Computed values

With r²SCAN, we obtain for Sc2Se2Te in Immm a cell volume of 271.4 Å³ and a number of atoms in the cell of 10. With r²SCAN, we obtain for ruthenium diselenide (RuSe₂) in #122 a cell volume of 305.0 Å³, a number of formula units Z of 4 and a volume per atom of 25.42 Å³. With HSE, we obtain for wurtzite cadmium selenide a cell volume (4 atoms) of 116.0 Å³. Calculations on Al2B2N3P in Cm with GGA-PBEsol yield a cell volume (Z = 2) of 179.3 Å³. Calculations on KOH·2H₂O in #129 with r²SCAN+rVV10 yield a cell volume (Z = 2) of 154.8 Å³ and a volume per atom of 8.600 Å³. With r²SCAN+D3(BJ), we obtain for V₂Sn₃S₃Se₇ in #156 a cell volume (15 atoms) of 344.6 Å³ and a volume per atom of 22.97 Å³. Calculations on CrPI in #160 with rev-vdW-DF2 yield a cell volume (hexagonal axes) of 200.6 Å³ and a number of formula units Z of 3. With r²SCAN, we obtain for titanium diselenide (TiSe₂) in #62 (remark: doubtful: it relaxed to a cell whose proportions differ from the given one's by over 8%) a cell volume of 231.1 Å³ and a number of atoms in the cell of 12. Calculations on La₂NiGa₁₀ in #139 with SOGGA yield a cell volume of 474.3 Å³ and a number of formula units Z of 2. Calculations on NaRh6SiP3 in P-6m2 with r²SCAN yield a cell volume of 152.7 Å³ and a number of formula units Z of 1. With GGA-PBEsol, we obtain for Na₂YSbTe₄ in #10 a cell volume (8 atoms) of 246.7 Å³. Calculations on Zr₆AlCrO₂ in #38 with vdW-DF3-opt1 yield a cell volume (Z = 2) of 330.5 Å³ and a volume per atom of 16.53 Å³. Calculations on K₂ZnTiSe₄ in #5 with r²SCAN+rVV10 yield a cell volume of 459.0 Å³ and a number of formula units Z of 2. Calculations on Ti6AlSb2 in P-62m with GGA-PBEsol yield a cell volume (Z = 1) of 160.1 Å³. With HSE06+D3, we obtain for CaAgSeCl in #166 a cell volume (hexagonal axes) of 593.9 Å³ and a number of formula units Z of 6. Calculations on KTaO3 in Pm-3m with r²SCAN yield a cell volume of 63.81 Å³, a number of atoms in the cell of 5 and a volume per atom of 12.76 Å³. Calculations on Mg5Hf3N2 in P-3m1 with r²SCAN yield a cell volume (10 atoms) of 180.9 Å³. With r²SCAN, we obtain for Sc2ZnS in Cmcm a cell volume (16 atoms) of 295.7 Å³. With r²SCAN, we obtain for Y₃Zn₂In₄ in #12 a cell volume (Z = 2) of 421.6 Å³ and a volume per atom of 23.42 Å³. Calculations on Ta₂Ag in #129 with HSE yield a cell volume (6 atoms) of 106.5 Å³. With CHGNet 0.3.0 (machine-learned potential), we obtain for WGeSi in #107 a cell volume of 87.96 Å³, a number of formula units Z of 2 and a volume per atom of 14.66 Å³. Calculations on Eu(OH)₂ in #62 with GGA-PBE yield a cell volume (20 atoms) of 238.4 Å³. With HSE, we obtain for RbCd₄P₂Bi in #166 a cell volume (hexagonal axes, Z = 3) of 681.9 Å³. Calculations on LiInSi2O6 in C2/c with r²SCAN yield a cell volume of 451.9 Å³ and a number of formula units Z of 4. Calculations on Mg₂ZrSiO₆ in #146 with GGA-PBEsol yield a cell volume (hexagonal axes, Z = 3) of 300.2 Å³. With GGA-PBE, we obtain for V₃Mo₃SnSi in #146 a cell volume (hexagonal axes) of 357.6 Å³ and a number of formula units Z of 3. With r²SCAN+U, we obtain for Li₂CoFe₃O₆ in #5 a cell volume of 221.8 Å³, a number of formula units Z of 2 and a volume per atom of 9.240 Å³. Calculations on Sc₂Ta₃Hg₂GaB₁₀ in #156 with r²SCAN yield a cell volume (18 atoms) of 206.6 Å³. Calculations on ZnIn2S4 in Imma with r²SCAN+rVV10 yield a cell volume (28 atoms) of 600.9 Å³ and a volume per atom of 21.46 Å³. Calculations on Sr₃SiO in #62 with GGA-PBEsol yield a cell volume (20 atoms) of 498.1 Å³. With r²SCAN, we obtain for KSc(CN₂)₂ in #60 a cell volume (Z = 4) of 456.3 Å³. Calculations on 1T-hafnium disulfide with SevenNet-l3i5+D3(BJ) (machine-learned potential) yield a cell volume (3 atoms) of 64.95 Å³.